First-principles data

According to r²SCAN, La₆GaAl in I4/mmm has an average volume per atom of 33.0 Å³/atom.

At the r2SCAN+rVV10 with HSE06 band edges level, an orthorhombic CuSbS₂(001)/monoclinic SrNb₂O₆(011) junction shows a valence band offset E_v(film) − E_v(substrate) of 1.36 eV and a conduction band offset E_c(film) − E_c(substrate) of -1.51 eV.

At the r2SCAN+rVV10 level, NiAs-type MgTe shows a root-mean-square displacement of Mg along one axis at 0 K of 0.065 Å and a root-mean-square displacement of Te along one axis at 0 K of 0.040 Å.

At the r²SCAN level, CrCoP₂ in P2₁/m shows a C44 of 64.8 GPa, a C55 of 116 GPa, a C66 of 119 GPa, a C15 of -4.3 GPa, a C25 of -2.1 GPa and a C35 of -14.7 GPa.

At the band alignment in G0W0 (on r2SCAN's bands) level, the (010) surface of wolframite InTaO4 in P2/c shows an E_vac − E_VBM at the G0W0 level of 8.38 eV and an E_vac − E_CBM (G0W0, most stable face) of 2.64 eV.

At the HSEsol level, MgGa₂S₄ in C2/c shows an ε(0) of 9.1.

At the r²SCAN level, CaMg₃ in P6₃/mmc shows a reflectance at 450 nm of 76 %, a reflectance at 550 nm of 82 %, a reflectance at 633 nm of 82 % and a reflectance at 650 nm of 82 %.

According to r2SCAN+U+rVV10, CsMnRhCl₆ in P312 has an electron occupation of the 3p subshell per chlorine atom of 5.5 and a Cl 3p-band center vs. VBM (occupied states) of -2.68 eV.

According to DFT-LDA, C8H18As2O4 in C2/m (at 1 GPa) has a theoretical minimum direct band gap of 4.042 eV.

According to r²SCAN, the (1 2 0) Y₂TeO₆ surface in P2₁2₁2₁ has an E_surf of 1.22 J/m2.

According to r2SCAN+rVV10, C₄₀H₂₄F₄N₂O₈Rh₂ in P1̄ has a formation energy relative to the convex hull of 264 meV/atom, a cohesive energy E_c of 5.43 eV per atom and a density ρ of 1.66 g/cm3.

According to TPSS, ScZrN in P-6m2 has a density of electronic states g(E) within roughly 0.2 eV on either side of the Fermi level of 0.370 states/eV per atom.

According to r2SCAN+rVV10, Sc₅GeTe₅ in C2/m has a G of 40.3 GPa, an elastic modulus (E) of 98.7 GPa, a Poisson ratio of 0.23, a density ρ of 5.39 g/cm3, a K of 59.9 GPa and a Ranganathan–Ostoja-Starzewski anisotropy index of 0.56.

At the r²SCAN level, Fe₂Ni₇ in P3̄1m shows a V_zz at the Fe nucleus of 0.95 ×10²¹ V/m² and a η of the EFG at Fe of 0.00.

According to r2SCAN+U, Ca₂NiSbO₆ in P1̄ has a hole eff. mass (11° from [110]) of 0.59 m_0, a hole eff. mass (14° from [11̄0]) of 2.5 m_0 and a hole effective mass m_h* at 13° from the (001) normal of 2.9 m_0.

According to r²SCAN, Ca₆AgIn₃ in P2₁/m has an electronic density of states at the Fermi level N(E_F) of 0.35 per eV per atom.